DFT results

monoclinic Ag3Cu2Zn4 (space group C2/m) was studied in r²SCAN, where its energy above hull equals 66 meV/atom, its cohesive energy equals 2.49 eV/atom, its states at Fermi level equals 0.23 per eV per atom, its unenhanced Sommerfeld coefficient equals 4.86 mJ/(mol K²) and its density equals 9.11 g/cm³.
Within PBEsol+DMFT, trigonal BaO6Rh2 (space group P-31m) is found to have an electronic heat capacity coefficient γ of 10.512 mJ/(mol K²).
Within PET-OMAD-S (machine-learned potential), TiCuAl2 (space group P4/mmm) is found to have a lowest optical phonon at the zone centre (negative if imaginary) of 150.8 cm⁻¹, a mean linear thermal expansion coefficient at 300 K of 13.88 10⁻⁶/K, a mean Grüneisen parameter at 300 K of 1.834, a heat capacity at constant pressure at 300 K of 91.88 J/(mol K) and an entropy at 298.15 K of 106.44 J/(mol K).
Within r²SCAN, quasi-harmonic to first order, at constant pressure, with the electrons' part, if any, calcite-type ScBO3 (space group R-3c) is found to have a heat capacity at constant pressure at 300 K by r2SCAN of 79.0 J/(mol K).
tetragonal AsCaIr2Si (space group P4/nmm) was studied in r²SCAN, where its energy above hull equals 92 meV/atom, its cohesive energy equals 5.59 eV/atom, its states at Fermi level equals 0.46 per eV per atom, its unenhanced Sommerfeld coefficient equals 5.40 mJ/(mol K²), its density equals 10.08 g/cm³ and its formation energy with spin-orbit coupling equals -0.804 eV/atom.
Within r²SCAN+U, tetragonal CoMg6MnO8 (space group P4/mmm) is found to have a vibrational entropy (50 K) of 3 J/(mol K), a vibrational entropy (100 K) of 32 J/(mol K), a vibrational entropy (200 K) of 141 J/(mol K), a vibrational entropy (298 K) of 250 J/(mol K), a vibrational entropy (600 K) of 491 J/(mol K) and a vibrational entropy (1000 K) of 686 J/(mol K).
Within r²SCAN, rhombohedral Ir4Rh (space group R-3m) is found to have an energy above hull of 9 meV/atom, a cohesive energy of 6.80 eV/atom, a states at Fermi level of 1.01 per eV per atom, an unenhanced Sommerfeld coefficient of 11.90 mJ/(mol K²), a density of 20.52 g/cm³ and a formation energy with spin-orbit coupling of -0.014 eV/atom.
Within r²SCAN, tetragonal Mo2Ta3W (space group P4/mmm) is found to have an energy above hull of 5 meV/atom, a cohesive energy of 7.35 eV/atom, a states at Fermi level of 0.65 per eV per atom, an unenhanced Sommerfeld coefficient of 9.18 mJ/(mol K²), a density of 15.24 g/cm³ and a formation energy with spin-orbit coupling of -0.173 eV/atom.